## L10 CoPt
OFR2 results
conventional cell volume: 26.05 Å³
number of atoms in the cell: 2